Computed values

compound	symmetry	case	method	result
Mg$_2$MnAsO$_6$	P1	calculated at 300 K	r2SCAN+U	size of cubic forces relative to harmonic forces in per cent for classical thermal motion 13; 4ph percentage of the scattering rate of heat-carrying modes 3; off-diagonal contribution to lattice thermal conductivity in percent 3
YAlSe$_3$ (yttrium aluminum selenide)	Pm	calculated at 300 K	r2SCAN+rVV10	size of cubic forces relative to harmonic forces in per cent for classical thermal motion 18; 4ph percentage of the scattering rate of heat-carrying modes 21; off-diagonal contribution to lattice thermal conductivity in percent 7
Ba$_2$I$_3$Br	C2/m	calculated at 300 K	r2SCAN+rVV10	size of cubic forces relative to harmonic forces in per cent for classical thermal motion 27; 4ph percentage of the scattering rate of heat-carrying modes 11; off-diagonal contribution to lattice thermal conductivity in percent 12
A15 Nb$_3$Pt	-	calculated at 600 K	r²SCAN	size of cubic forces relative to harmonic forces in per cent for classical thermal motion 17; 4ph percentage of the scattering rate of heat-carrying modes 9; off-diagonal contribution to lattice thermal conductivity in percent 6
Ca$_2$Cr$_3$O$_8$ (calcium chromium oxide)	P-1	calculated at 300 K	r2SCAN+U	size of cubic forces relative to harmonic forces in per cent for classical thermal motion 15; 4ph percentage of the scattering rate of heat-carrying modes 4; off-diagonal contribution to lattice thermal conductivity in percent 4
ScAsO3	R3m	at 600 K	r²SCAN	size of cubic forces relative to harmonic forces in per cent for classical thermal motion 20; 4ph percentage of the scattering rate of heat-carrying modes 15; off-diagonal contribution to lattice thermal conductivity in percent 5
trivanadium tetrasulfide (V$_3$S$_4$)	P6$_3$/m	calculated at 300 K	r²SCAN	size of cubic forces relative to harmonic forces in per cent for classical thermal motion 17; 4ph percentage of the scattering rate of heat-carrying modes 9; off-diagonal contribution to lattice thermal conductivity in percent 3
Ca$_4$MgSe$_5$ (calcium magnesium selenide)	R-3m	calculated at 300 K	r2SCAN+rVV10	size of cubic forces relative to harmonic forces in per cent for classical thermal motion 19; 4ph percentage of the scattering rate of heat-carrying modes 12; off-diagonal contribution to lattice thermal conductivity in percent 6
DySBr	Pmmn	calculated at 600 K	r2SCAN+rVV10	size of cubic forces relative to harmonic forces in per cent for classical thermal motion 27; 4ph percentage of the scattering rate of heat-carrying modes 33; off-diagonal contribution to lattice thermal conductivity in percent 6
Ru$_2$Ge$_3$ (ruthenium germanide)	Pbcn	calculated at 300 K	r²SCAN	size of cubic forces relative to harmonic forces in per cent for classical thermal motion 14; 4ph percentage of the scattering rate of heat-carrying modes 6; off-diagonal contribution to lattice thermal conductivity in percent 20
HZO (HfZrO$_4$)	I4$_1$md	calculated at 300 K	r²SCAN	size of cubic forces relative to harmonic forces in per cent for classical thermal motion 12; 4ph percentage of the scattering rate of heat-carrying modes 11; off-diagonal contribution to lattice thermal conductivity in percent 38
MgZnCoF$_6$ (magnesium zinc cobalt fluoride)	P-31c	calculated at 300 K	r2SCAN+U	size of cubic forces relative to harmonic forces in per cent for classical thermal motion 21; 4ph percentage of the scattering rate of heat-carrying modes 6; off-diagonal contribution to lattice thermal conductivity in percent 9
FeV$_2$Se$_4$ (iron vanadium selenide)	Cm	calculated at 600 K	r²SCAN	size of cubic forces relative to harmonic forces in per cent for classical thermal motion 25; 4ph percentage of the scattering rate of heat-carrying modes 13; off-diagonal contribution to lattice thermal conductivity in percent 15
h-boron nitride	P6$_3$/mmc	calculated at 300 K	r2SCAN+rVV10	size of cubic forces relative to harmonic forces in per cent for classical thermal motion 9; 4ph percentage of the scattering rate of heat-carrying modes 7; off-diagonal contribution to lattice thermal conductivity in percent 0.00
Cu$_2$MgSiSe$_2$S$_2$	C2	calculated at 300 K	r²SCAN	size of cubic forces relative to harmonic forces in per cent for classical thermal motion 20; 4ph percentage of the scattering rate of heat-carrying modes 12; off-diagonal contribution to lattice thermal conductivity in percent 2
tetragonal YC2	I4/mmm	at 300 K	r²SCAN	size of cubic forces relative to harmonic forces in per cent for classical thermal motion 18
KTlO	C2/m	at 300 K	r2SCAN+rVV10	size of cubic forces relative to harmonic forces in per cent for classical thermal motion 26; 4ph percentage of the scattering rate of heat-carrying modes 7; off-diagonal contribution to lattice thermal conductivity in percent 5
PdS2O6F2	P-3	at 300 K	r2SCAN+rVV10	size of cubic forces relative to harmonic forces in per cent for classical thermal motion 13
SrZn$_2$P$_2$ (strontium zinc phosphide)	P-3m1	calculated at 300 K	r²SCAN	size of cubic forces relative to harmonic forces in per cent for classical thermal motion 21; 4ph percentage of the scattering rate of heat-carrying modes 11; off-diagonal contribution to lattice thermal conductivity in percent 1